DFT results

trigonal AgLaK2I6 in P-3m1 by HSE06 -> cell volume (10 atoms) 462.2 Å³
tetragonal Ga3NiRu2 in P4/mmm by PET-OMat-S (machine-learned potential) -> cell volume 80.69 Å³, number of formula units Z 1
tetragonal AuBaSi3 in I4mm by optB88-vdW -> cell volume (10 atoms) 214.5 Å³, volume per atom 21.45 Å³
hexagonal CuDy3GeSe7 in P6_3 by r²SCAN -> cell volume (24 atoms) 559.2 Å³, volume per atom 23.30 Å³
monoclinic RhCoTi in P2/c by MACE-MPA-0 (machine-learned potential) -> cell volume 321.4 Å³, number of atoms in the cell 24
orthorhombic Ni3Si2 in Pnma by r²SCAN -> cell volume (Z = 4) 230.6 Å³
monoclinic GaIn5As2N4 in Cm by MACE-MPA-0 (machine-learned potential) -> cell volume (24 atoms) 450.6 Å³, volume per atom 18.78 Å³
tetragonal Ga2Ni12VTa in I4/mmm by MACE-MPA-0 (machine-learned potential) -> cell volume 371.6 Å³, number of atoms in the cell 32, volume per atom 11.61 Å³